Compound  Space group  System  lab value  Method  Remark  Result
rhombohedral PbBi2CdO6  #146  -  -  r2SCAN meta-GGA  -  vib. free energy (50 K) 47 meV/atom; vib. free energy (100 K) 43 meV/atom; vib. free energy (200 K) 28 meV/atom; vib. free energy (600 K) -111 meV/atom; vib. free energy (1000 K) -321 meV/atom
orthorhombic Sr4GaTaO8  #65  -  -  r2SCAN meta-GGA  -  K_0 133 GPa
Pb2ZrTiO6  R3m  Fe on Ti's site, in the growth that favours it most  -  r2SCAN with HSE06 band edges  further charges may be stable  formation energy in the 0 charge state with the Fermi level at the valence band maximum 1.08 eV; formation energy in the -1 charge state with the Fermi level at the valence band maximum 1.95 eV; formation energy in the -2 charge state with the Fermi level at the valence band maximum 4.97 eV; formation energy in the -3 charge state with the Fermi level at the valence band maximum 8.99 eV
beta-trisilicon tetranitride  #176  silicon–carbon complex (Si_N–C_N)  -  PBE0  the host may rearrange around C_N–Si_N(+2)  metastable transition level ε(3+/2+) measured from the VBM 0.41 eV; metastable transition level ε(2+/+) measured from the VBM 1.28 eV
orthorhombic ScMg2  #63  -  -  r2SCAN meta-GGA  -  formation energy -0.02 eV/atom
cubic Na3SbO3  #217  -  -  r2SCAN meta-GGA  -  Pugh ratio (K/G) 1.39; longitudinal wave velocity 4.89 km s⁻¹; shear wave velocity 2.96 km s⁻¹; average sound speed v_avg 3.27 km s⁻¹; Θ_D 394 K; κ_L,min 0.98 W/(m·K)
amorphous Si59P25Al16 oxide  -  -  -  r2SCAN+rVV10  a learned potential made the glass  density 2.30 g/cm3
zincblende GeSi  -  substitutional palladium on the germanium site (Pd_Ge)  -  r2SCAN with HSE06 band edges  further charges may be stable  full width at half maximum of the emission band at 300 K for hole capture at charge -1 0.22 eV
hexagonal KNbS2 (0001)  #194  top layer a half-occupied layer of K, then S  -  r2SCAN meta-GGA  -  displacement of surface potassium atoms away from the middle of the slab -0.16 Å
trigonal MgZn5O6  #164  -  -  DFT (PBEsol)  -  calculated energy band gap 1.26 eV
tetragonal VNi2Zn (110)  #123  film 5.4 angstroms in thickness  -  DFT-LDA  -  calculated energy band gap 0.00 eV
tetragonal Zr3Ti2Zn  #123  -  -  PET-OMAD-S (machine-learned potential)  -  frequency of the lowest Γ-point optical mode (negative values denote imaginary frequencies) 81.06 cm^-1
RbTbSe2  R-3m  -  -  r2SCAN+rVV10 shifted to the HSE06 gap  -  index of refraction at 589 nm for light polarized perpendicular to the c-axis 2.45; index of refraction along c at a wavelength of 589 nm 2.30
monoclinic Pt2SnBi2  #11  -  -  r2SCAN+rVV10  -  density of states at the Fermi level with spin-orbit coupling 0.40 per eV per atom
Na4CoTeO6  P2/c  at 600 K  -  r2SCAN+U  -  lattice thermal conductivity κ_L in the a direction 1.8 W/(m·K); lattice contribution to the b-axis thermal conductivity 1.5 W/(m·K); lattice thermal conductivity along the c axis 2.2 W/(m·K)
glassy SiO0.511N0.992  -  -  -  r2SCAN+rVV10  a learned potential made the glass  vibrational specific heat (harmonic, T = 500 K) 0.958 J/(g K); vibrational specific heat (harmonic, T = 600 K) 1.03 J/(g K)
orthorhombic Ca6Ag5Bi  #71  -  -  r2SCAN meta-GGA  -  formation energy -0.41 eV/atom
orthorhombic ScHfSn4  #38  -  -  r2SCAN meta-GGA  -  main component V_zz of the EFG tensor at Sc 0.24 ×10²¹ V/m²; η_Q(Sc) 0.52; Sc quadrupolar coupling magnitude 1.30 MHz; highest-frequency Sc NQR line 0.271 MHz; main component V_zz of the EFG tensor at Hf -3.55 ×10²¹ V/m²; η_Q(Hf) 0.07
hexagonal ScMn6Si6 (20-21)  #191  -  -  r2SCAN meta-GGA  -  γ_surf 1.99 J m-2
Rb2Hg3Te4  Pbcn  -  -  r2SCAN+rVV10  -  energy above hull (E_hull) 0.0 meV/atom; cohesive energy 2.15 eV/atom; density 6.64 g/cm3; formation energy per atom including spin-orbit coupling -0.610 eV/atom
orthorhombic Ni2Pd6Zn  #69  -  -  r2SCAN meta-GGA  -  Ni 3d contribution to N(E_F) in states per eV per Ni atom 1.52; Pd 4d contribution to N(E_F) in states per eV per Pd atom 0.51; Zn 3d contribution to N(E_F) in states per eV per Zn atom 0.014
tetragonal Li2SrSiS4  #121  -  band gap 3.94 eV (tetragonal)  HSE06 hybrid DFT  -  calculated energy band gap 3.78 eV
monoclinic K3Tl2PaSe6  #12  -  -  r2SCAN+rVV10  -  Tl 6s contribution to N(E_F) in states per eV per Tl atom 0.44; Tl 6p contribution to N(E_F) in states per eV per Tl atom 0.015; Pa 6d contribution to N(E_F) in states per eV per Pa atom 0.28; Pa 5f contribution to N(E_F) in states per eV per Pa atom 0.34; Se 4p contribution to N(E_F) in states per eV per Se atom 0.21
AgInGeS4  I-4  -  -  r2SCAN meta-GGA  -  K_0 36 GPa
trigonal Ce2(CN2)N2  #164  -  -  r2SCAN meta-GGA  -  main component V_zz of the EFG tensor at Ce 8.64 ×10²¹ V/m²; η_Q(Ce) 0.00; main component V_zz of the EFG tensor at C -3.93 ×10²¹ V/m²; η_Q(C) 0.00
tetragonal Sc3Ir4Zn  #123  -  -  r2SCAN meta-GGA  -  Sc 3d contribution to N(E_F) in states per eV per Sc atom 0.20; Ir 5d contribution to N(E_F) in states per eV per Ir atom 0.20; Zn 3d contribution to N(E_F) in states per eV per Zn atom 0.010
orthorhombic HfNb2As  #63  -  -  r2SCAN meta-GGA  -  Hf 5d contribution to N(E_F) in states per eV per Hf atom 0.42; Nb 4d contribution to N(E_F) in states per eV per Nb atom 0.58; As 4s contribution to N(E_F) in states per eV per As atom 0.007; As 4p contribution to N(E_F) in states per eV per As atom 0.045
orthorhombic NbFeSi  #62  without spin polarization  -  r2SCAN meta-GGA  -  density 7.35 g/cm3; cohesive energy 5.74 eV/atom; total DOS at the Fermi energy 0.759 per eV per atom
hexagonal Er5Ge3C (10-11)  #193  top layer a half-occupied layer of C, then Er  -  r2SCAN meta-GGA  -  work function 2.91 eV
orthorhombic K2CuNbSe4  #70  hole-type charge carriers  -  HSE06 + SOC  -  thermopower at 300 K for a doping level of 1e+18 cm⁻³ 636 μV K⁻¹; thermopower at 300 K for a doping level of 1e+19 cm⁻³ 437 μV K⁻¹; thermopower at 300 K for a doping level of 1e+20 cm⁻³ 242 μV K⁻¹; thermopower at 300 K for a doping level of 1e+21 cm⁻³ 86 μV K⁻¹
ScBS3  R-3c  -  -  DFT (PBEsol)  -  atomic volume 18.7 Å³ per atom
monoclinic Sr2Fe2Si2C  #12  -  -  r2SCAN meta-GGA  -  main component V_zz of the EFG tensor at Sr 1.09 ×10²¹ V/m²; η_Q(Sr) 0.36; Sr quadrupolar coupling magnitude 8.04 MHz; highest-frequency Sr NQR line 1.33 MHz; main component V_zz of the EFG tensor at Fe -2.05 ×10²¹ V/m²; η_Q(Fe) 0.11